Computed values

## a-Ga24Sb9Se67
r2SCAN+rVV10 results
remark: a learned potential made the glass
density: 4.79 g/cm³

## Ba3Al6Si2O16 in P1, no. 1
r2SCAN results
density: 3.60 g/cm³
energy above competing phases: 40 meV/atom
cohesive energy: 6.31 eV/atom

## a-B0.53Al0.35Zn0.12O1.44
r2SCAN+rVV10 results
remark: a learned potential made the glass
density: 2.756 g/cm³
Young's modulus: 73.556 GPa
mean coordination of the cations: 3.764
mean bond length: 1.650 Å
formation energy: -2.668 eV/atom

## LiNbFeGa in F-43m, no. 216
r2SCAN results
density: 7.01 g/cm³
energy above competing phases: 126 meV/atom
cohesive energy: 4.02 eV/atom
states at Fermi level: 0.21 per eV per atom

## chalcopyrite GaAlAs2
r2SCAN results
density: 4.484 g/cm³
mean distance to the nearest neighbour: 2.456 Å
lattice constant a: 5.672 Å
lattice constant c: 11.35 Å
mean distance from the As site to its 4 nearest neighbours: 2.457 Å

## CdZrAg in P6_3/mmc, no. 194
r2SCAN results
density: 8.784 g/cm³
mean distance to the nearest neighbour: 2.830 Å
lattice constant a: 4.848 Å
lattice constant c: 5.786 Å
mean distance from the Cd site to its 11 nearest neighbours: 3.008 Å

## an amorphous solid of 5.0% Ga, 20.0% Ge, 75.0% Se by atoms
r2SCAN+rVV10 results
remark: a learned potential made the glass
density: 4.22 g/cm³

## ScCr2Si2 in I4/mmm, no. 139
r2SCAN results
density: 4.35 g/cm³
energy above competing phases: 4 meV/atom
cohesive energy: 4.54 eV/atom
states at Fermi level: 0.45 per eV per atom

## SiO2 in P6222
r2SCAN results
density: 2.44 g/cm³
experiment: density 2.533 g/cm³ (β-quartz)

## TiTc3O12 in R3m, no. 160
r2SCAN results
density: 4.09 g/cm³
energy above competing phases: 99 meV/atom
cohesive energy: 5.25 eV/atom
states at Fermi level: 0.24 per eV per atom

## copper aluminum disulfide (CuAlS2) in P3m1, no. 156
HSE06 results
density: 3.871 g/cm³
mean distance to the nearest neighbour: 2.309 Å
lattice constant a: 3.503 Å
lattice constant c: 6.242 Å
mean distance from the Cu site to its 4 nearest neighbours: 2.380 Å
experiment: CuAlS2 (I-42d): density 3.45 g/cm³

## AgAl2O2(PO4) in C2/c, no. 15
r2SCAN results
density: 4.02 g/cm³